Computed values

PaI3Cl (space group C2/m) / r2SCAN+rVV10 / formation energy -1.4 eV/atom